## BeSnAsP (Cc), Cd on Sn's site
r2SCAN, against HSE06's band edges results
deepest defect energy level (above the VBM or below the CBM, whichever is closer): 0.24 eV

## tetragonal Zr₉Pt₁₁ (#87)
r2SCAN results
average volume of zirconium atoms by Bader partitioning: 12.9 Å³
average volume of platinum atoms by Bader partitioning: 23.2 Å³

## rhombohedral Sc₂ZnAl₃ (#166)
PET-OMat-S (machine-learned potential) results
elastic stiffness coefficient c44: 64.38 GPa
polycrystalline Poisson's ratio ν (Hill average): 0.190
isotropic aggregate VP: 6.832 km s⁻¹
transverse elastic wave velocity in the polycrystal: 4.228 km s⁻¹
θD from the mean sound velocity: 531.4 K

## orthorhombic TaAu₂ (#71)
PET-OMat-S (machine-learned potential) results
lowest optical phonon frequency at Γ (imaginary shown as negative): 83.00 cm^-1

## tetragonal Sc₄Zr₅ (#139), (101) surface, thickness t = 8.1 Å
r2SCAN results
specific surface energy: 1.57 J/m^2

## tetragonal KFeAs (#129), (100) surface, thickness t = 3.8 Å
PBEsol+DMFT results
largest screened d-shell local moment in the paramagnetic phase: 1.958 Bohr magnetons
largest equal-time local magnetic moment of any d shell: 2.348 Bohr magnetons

## orthorhombic BaGaN (#51)
r2SCAN+rVV10 results
DOS(EF): 0.16 per eV per atom

## tetragonal NbCoNiB₂ (#119)
r2SCAN results
EFG Vzz (Nb): -4.15 ×10²¹ V/m²
ηQ(Nb): 0.00
abs(CQ) for Nb: 32.1 MHz
max. NQR freq. (Nb): 5.35 MHz
EFG Vzz (Co): -0.02 ×10²¹ V/m²
EFG Vzz (Ni): 1.80 ×10²¹ V/m²

## tetragonal Sc₂Pt₉In (#123)
r2SCAN results
remark: metallic, and in good metals electrons carry most of the heat
B/G: 2.53
speed of sound (longitudinal): 4.42 km s⁻¹
transverse sound velocity: 2.25 km s⁻¹
average sound velocity: 2.52 km s⁻¹
ΘD: 299 K
minimum phonon thermal conductivity: 0.79 W/(m·K)

## monoclinic MnTi₂Te₄ (#12)
r2SCAN results
E_f: -0.79 eV/atom

## wurtz-stannite Cu₂FeSiS₄
r2SCAN results
lattice vibrational free energy at 50 K: 44 meV/atom
lattice vibrational free energy at 100 K: 41 meV/atom
lattice vibrational free energy at 200 K: 26 meV/atom
lattice vibrational free energy at 298 K: 2 meV/atom
lattice vibrational free energy at 600 K: -113 meV/atom
lattice vibrational free energy at 1000 K: -323 meV/atom

## tetragonal Ba₂SnPbO₆ (#123), 1/1 SL
HISS results
atomic volume: 14.5 Å3/atom

## monoclinic VOF (#4), evaluated at temperature T = 300 K
r2SCAN+U results
single-grain lattice thermal conductivity κl (a axis, 100 nm grain): 7.6 W/(m·K)
b-axis κph within one 100 nm crystallite: 8.3 W/(m·K)
lattice thermal conductivity κL of an individual 100 nm crystallite along the c axis: 12 W/(m·K)

## orthorhombic NiRhZn₆ (#69)
r2SCAN results
EFG Vzz (Ni): -3.18 ×10²¹ V/m²
ηQ(Ni): 0.18
abs(CQ) for Ni: 12.4 MHz
max. NQR freq. (Ni): 6.25 MHz
EFG Vzz (Rh): -3.80 ×10²¹ V/m²
ηQ(Rh): 0.59

## monoclinic KLiSi₂O₅ (#4), valence-band holes
r2SCAN + SOC results
remark: The holes are so heavy that they may hop rather than move in bands, which the calculation assumes
Seebeck coefficient α for a doping density of 1e+18/cm³ at 900 K: 862 μV/K
Seebeck coefficient α for a doping density of 1e+19/cm³ at 900 K: 664 μV/K
Seebeck coefficient α for a doping density of 1e+20/cm³ at 900 K: 465 μV/K
Seebeck coefficient α for a doping density of 1e+21/cm³ at 900 K: 265 μV/K

## cubic InAl₃P₄ (#215), missing Al atom (v_{Al}), in the growth environment that most promotes this defect
r2SCAN with HSE06 band edges results
formation energy (charge -3, Fermi level at VBM): 7.78 eV

## triclinic MgMn₅Cr(PO₄)₆ (#1)
r2SCAN+U results
distance to the convex hull: 51 meV/atom
density ρ: 3.49 g cm⁻³

## CsCl-type LiTl(111) on top of tetragonal Pb₂ZrTiO₆(110) [perovskite (100)]
r2SCAN+rVV10 results
remark: this method failed a lab check: work of separation
interfacial work of separation: 1.28 J/m^2

## c-BN, N 1s core level, reference: TiN, in space group 225
r2SCAN results
EB referred to the valence-band maximum (VBM): 396.95 eV
core-level shift: -0.22 eV
ΔBE (initial-state contribution): -2.31 eV
BE shift due to core-hole screening: 2.09 eV

## tetragonal Pb₃O₄ (#135)
r2SCAN + SOC results
intrinsic a-axis conductivity normalised by the relaxation time τ at 900 K: 0.00089 ×10¹⁸ per Ω m s
conductivity-to-relaxation-time ratio (undoped, c direction, 900 K): 0.00090 ×10¹⁸ per Ω m s

## ZrMnFe (Amm2)
r2SCAN results
plasma frequency ωp: 2.08 eV
rms Fermi velocity ⟨v_F²⟩^(1/2): 2.07 ×10⁵ m/s
electrical resistivity times electron MFP: 25.1 ×10⁻¹⁶ Ω m²
min. plasma freq.: 2.01 eV
highest plasma frequency ωp in any direction: 2.12 eV
ρλ product along the best axis: 24.1 ×10⁻¹⁶ Ω m²

## cinnabar (HgS) (P3221), La on Hg's site
r2SCAN+rVV10 with HSE06 band edges results
E(-1/+1) - E_VBM: 2.02 eV
E_CBM - E(-1/+1): 0.19 eV

## vacancy-ordered double perovskite Rb₂SeBr₆, at 4 gigapascals
r2SCAN results
average electron effective mass: 0.28 m_0

## orthorhombic Bi₂ZnB₂O₇ (#32)
r2SCAN results
εs: 19.8
experiment: static permittivity = 18.5 (orthorhombic, single crystal, 298 K, component eps22, constant stress)